Formula & Space group & System & Theory & Remark & E$_{form}$ [eV] \\
\hline
CaSn$_2$Te$_3$ & Immm, #71 & neutral tin vacancy, tin chemical potential at its upper limit & DFT (r2SCAN) & - & 0.42 \\
Zn2STe & R3m & neutral S vacancy (site 2 of 2), 32-atom cell, from the pure elements & hybrid DFT (HSE06) & doubtful: it includes the strain energy of another functional's geometry & 3.77 \\
SnGe11 & C222 & neutral Ge vacancy (site 4 of 5), 24-atom cell, Sn-rich & DFT-PBEsol & - & 2.14 \\
Ba$_4$SrB$_3$N$_6$ & Im$\bar{3}$m, #229 & neutral oxygen interstitial, 28-atom simulation cell, with respect to the elemental phases & MACE-MPA-0 (machine-learned potential) & doubtful & -2.83 \\
Zr$_3$Ti$_3$V$_4$Si$_6$ & Amm2, #38 & neutral silicon vacancy (next to 2 Si, 2 Ti, 4 V and 3 Zr), 32-atom simulation cell, with respect to the elemental phases & DFT-PBEsol & - & 3.98 \\
Al$_3$B$_2$As$_5$ & R3m, #160 & neutral boron vacancy (site 2 of 2), 70-atom simulation cell, with respect to the elemental phases & PET-MAD-S 1.6 (machine-learned potential) & doubtful: the cells may differ in a second way, such as a distortion that only some of them made, so their differences needn't come from the stated change & 1.04 \\
Sb2SSeTe & - & neutral S vacancy (site 1 of 2) in a sheet, 20-atom cell, from the pure elements & DFT (r2SCAN) & doubtful: it includes the strain energy of another functional's geometry & 1.67 \\
Hf$_6$Zr$_2$CN$_7$ & Pmmm, #47 & neutral zirconium vacancy (next to 2 C and 4 N), 32-atom simulation cell, with respect to the elemental phases & DFT (r2SCAN) & - & 3.45 \\
La3Pt7Ag2 & C2/m & neutral Pt-on-Ag antisite, 36-atom cell, from the pure elements & DFT-PBEsol & - & -0.98 \\
Ca$_2$Pb & Pnma, #62 & neutral calcium vacancy (13-fold site), 24-atom supercell, Pb-rich conditions & DFT-PBEsol & - & 0.91 \\
La$_2$Pt$_4$AlGe$_3$ & P$\bar{4}$m2, #115 & neutral antisite platinum on the germanium sublattice (4-fold site), 30-atom simulation cell, with respect to the elemental phases & DFT (r2SCAN) & - & 0.84 \\
CoSe & P$\bar{3}$m1, #164 & neutral selenium vacancy, 36-atom supercell, Co-rich conditions & PET-OMat-S (machine-learned potential) & doubtful: it includes the strain energy of another functional's geometry & 5.00 \\
InGa$_5$PSb$_5$ & P3m1, #156 & neutral gallium vacancy (site 5 of 5), 36-atom simulation cell, with respect to the elemental phases & DFT (r2SCAN) & - & 2.27 \\
CsInVCl$_6$ & P312, #149 & neutral native vanadium interstitial, 27-atom simulation cell, with respect to the elemental phases & DFT-PBEsol & not the ground state & 1.13 \\
Ti$_7$VN$_8$ & Fm$\bar{3}$m, #225 & neutral nitrogen vacancy, nitrogen chemical potential at its upper limit & DFT (r2SCAN) & - & 2.96 \\
GaMo$_4$S$_8$ & F$\bar{4}$3m, #216 & neutral gallium vacancy, gallium chemical potential at its upper limit & DFT (r2SCAN) & - & 3.09 \\